Calculated properties

BaCl₂O₈ [Fddd] by G0W0 from r2SCAN (with r2SCAN's spin-orbit coupling added) → calculated direct QP gap (G₀W₀+SOC) 10.00 eV, calculated Eg,dir − Eg (G0W0+SOC) 0.00 eV
Cd₄Pb₃Te₅F₄ [P-4m2] by G0W0 from r2SCAN (with r2SCAN's spin-orbit coupling added) → calculated direct QP gap (G₀W₀+SOC) 1.93 eV, calculated Eg,dir − Eg (G0W0+SOC) 0.08 eV